Simulation summary

| Crystal | Symmetry | Theory | Result |
|---|---|---|---|
| LaMgAl | Imma | r2SCAN | interband imaginary permittivity ε″ at 3 eV 11; interband imaginary permittivity ε″ at 5 eV 6.9 |
| sodium nitride | Pnma, #62 | r2SCAN | interband imaginary permittivity ε″ at 0.5 eV 7.0; interband imaginary permittivity ε″ at 0.75 eV 6.1; interband imaginary permittivity ε″ at 1 eV 5.7; interband imaginary permittivity ε″ at 1.25 eV 5.3; interband imaginary permittivity ε″ at 1.5 eV 5.1; interband imaginary permittivity ε″ at 2 eV 5.5 |
| Mg2RhAu3 | Pm, #6 | r2SCAN | interband imaginary permittivity ε″ at 0.5 eV 85; interband imaginary permittivity ε″ at 0.75 eV 38; interband imaginary permittivity ε″ at 1 eV 22; interband imaginary permittivity ε″ at 1.25 eV 21; interband imaginary permittivity ε″ at 1.5 eV 21; interband imaginary permittivity ε″ at 2 eV 19 |
| Ni6GeSb | P4/mmm, #123 | r2SCAN | interband imaginary permittivity ε″ at 0.5 eV 23; interband imaginary permittivity ε″ at 0.75 eV 25; interband imaginary permittivity ε″ at 1 eV 55; interband imaginary permittivity ε″ at 1.25 eV 63; interband imaginary permittivity ε″ at 1.5 eV 50; interband imaginary permittivity ε″ at 2 eV 22 |
| Ba2AuGe | P2_1/m, #11 | r2SCAN | interband imaginary permittivity ε″ at 3 eV 6.0; interband imaginary permittivity ε″ at 5 eV 7.2 |
| L21 TmAg2In | - | r2SCAN | interband imaginary permittivity ε″ at 0.5 eV 18; interband imaginary permittivity ε″ at 0.75 eV 11; interband imaginary permittivity ε″ at 1 eV 18; interband imaginary permittivity ε″ at 1.25 eV 25; interband imaginary permittivity ε″ at 1.5 eV 22; interband imaginary permittivity ε″ at 2 eV 24 |
| LaIrAl2 | R-3m | r2SCAN | interband imaginary permittivity ε″ at 3 eV 6.6; interband imaginary permittivity ε″ at 5 eV 7.6 |
| Y2Co2Zn | Immm, #71 | r2SCAN | interband imaginary permittivity ε″ at 3 eV 14; interband imaginary permittivity ε″ at 5 eV 5.6 |
| ordered Ba0.5Ca0.5Au5 | Pmmm, #47 | r2SCAN | interband imaginary permittivity ε″ at 3 eV 7.3; interband imaginary permittivity ε″ at 5 eV 5.1 |
| AgAuIn | P4/nmm, #129 | r2SCAN | interband imaginary permittivity ε″ at 3 eV 9.2; interband imaginary permittivity ε″ at 5 eV 3.5 |
| LaAgGa | Pmma, #51 | r2SCAN | interband imaginary permittivity ε″ at 3 eV 8.7; interband imaginary permittivity ε″ at 5 eV 7.3 |
| Sr2MgIr2Ga | Ibam, #72 | r2SCAN | interband imaginary permittivity ε″ at 0.5 eV 56; interband imaginary permittivity ε″ at 0.75 eV 42; interband imaginary permittivity ε″ at 1 eV 26; interband imaginary permittivity ε″ at 1.25 eV 20; interband imaginary permittivity ε″ at 1.5 eV 21; interband imaginary permittivity ε″ at 2 eV 22 |
| La2Pd5Ga | I4mm, #107 | r2SCAN | interband imaginary permittivity ε″ at 0.5 eV 36; interband imaginary permittivity ε″ at 0.75 eV 52; interband imaginary permittivity ε″ at 1 eV 41; interband imaginary permittivity ε″ at 1.25 eV 34; interband imaginary permittivity ε″ at 1.5 eV 22; interband imaginary permittivity ε″ at 2 eV 16 |
| Mg6Zn2Al | Immm, #71 | r2SCAN | interband imaginary permittivity ε″ at 3 eV 5.2; interband imaginary permittivity ε″ at 5 eV 1.1 |
| Ag5ZnGa | P4/mmm, #123 | r2SCAN | interband imaginary permittivity ε″ at 0.5 eV 82; interband imaginary permittivity ε″ at 0.75 eV 35; interband imaginary permittivity ε″ at 1 eV 18; interband imaginary permittivity ε″ at 1.25 eV 10; interband imaginary permittivity ε″ at 1.5 eV 7.5; interband imaginary permittivity ε″ at 2 eV 4.7 |
| Ta4GeC2As | P-6m2, #187 | r2SCAN | interband imaginary permittivity ε″ at 3 eV 16; interband imaginary permittivity ε″ at 5 eV 11 |
| Sr2PdIn3 | Cm, #8 | r2SCAN | interband imaginary permittivity ε″ at 3 eV 9.0; interband imaginary permittivity ε″ at 5 eV 4.1 |
| LaRhSi2 | P2_1/m, #11 | r2SCAN | interband imaginary permittivity ε″ at 3 eV 13; interband imaginary permittivity ε″ at 5 eV 8.4 |
| CoRuSi | P4/nmm, #129 | r2SCAN | interband imaginary permittivity ε″ at 3 eV 14; interband imaginary permittivity ε″ at 5 eV 8.2 |
| BaMg2Sn4 | Immm | r2SCAN | interband imaginary permittivity ε″ at 3 eV 19; interband imaginary permittivity ε″ at 5 eV 4.6 |
| Ti4Pd3Zn2 | P-3m1, #164 | r2SCAN | interband imaginary permittivity ε″ at 0.5 eV 73; interband imaginary permittivity ε″ at 0.75 eV 62; interband imaginary permittivity ε″ at 1 eV 45; interband imaginary permittivity ε″ at 1.25 eV 30; interband imaginary permittivity ε″ at 1.5 eV 27; interband imaginary permittivity ε″ at 2 eV 18 |
| CaAg3Al | P6_3/mmc, #194 | r2SCAN | interband imaginary permittivity ε″ at 3 eV 6.1; interband imaginary permittivity ε″ at 5 eV 3.9 |
| Cu2Ag7 | I4/mmm, #139 | r2SCAN | interband imaginary permittivity ε″ at 3 eV 2.7; interband imaginary permittivity ε″ at 5 eV 4.0 |
| CuCo3Pd2Se8 | R3m | r2SCAN | interband imaginary permittivity ε″ at 0.5 eV 25; interband imaginary permittivity ε″ at 0.75 eV 29; interband imaginary permittivity ε″ at 1 eV 18; interband imaginary permittivity ε″ at 1.25 eV 21; interband imaginary permittivity ε″ at 1.5 eV 21; interband imaginary permittivity ε″ at 2 eV 18 |
| Y2NiCu | Amm2, #38 | r2SCAN | interband imaginary permittivity ε″ at 0.5 eV 52; interband imaginary permittivity ε″ at 0.75 eV 56; interband imaginary permittivity ε″ at 1 eV 36; interband imaginary permittivity ε″ at 1.25 eV 29; interband imaginary permittivity ε″ at 1.5 eV 22; interband imaginary permittivity ε″ at 2 eV 16 |
| Nb6RhPd | Pm-3, #200 | r2SCAN | interband imaginary permittivity ε″ at 3 eV 15; interband imaginary permittivity ε″ at 5 eV 13 |
| BaSr2Ga2Al3 | P6_3/mmc, #194 | r2SCAN | interband imaginary permittivity ε″ at 0.5 eV 28; interband imaginary permittivity ε″ at 0.75 eV 32; interband imaginary permittivity ε″ at 1 eV 38; interband imaginary permittivity ε″ at 1.25 eV 27; interband imaginary permittivity ε″ at 1.5 eV 18; interband imaginary permittivity ε″ at 2 eV 23 |
| BaMg4Ag4 | I4/m, #87 | r2SCAN | interband imaginary permittivity ε″ at 3 eV 4.6; interband imaginary permittivity ε″ at 5 eV 2.6 |
| Sr3Ni2Al7 | R-3m, #166 | r2SCAN | interband imaginary permittivity ε″ at 3 eV 13; interband imaginary permittivity ε″ at 5 eV 6.1 |
| ScPt2Cu | I4/mmm, #139 | r2SCAN | interband imaginary permittivity ε″ at 3 eV 17; interband imaginary permittivity ε″ at 5 eV 12 |
| Ca2YPt3 | Cmmm, #65 | r2SCAN | interband imaginary permittivity ε″ at 3 eV 5.6; interband imaginary permittivity ε″ at 5 eV 6.1 |
| Lu6Ni2Sn | Immm, #71 | r2SCAN | interband imaginary permittivity ε″ at 3 eV 13; interband imaginary permittivity ε″ at 5 eV 6.1 |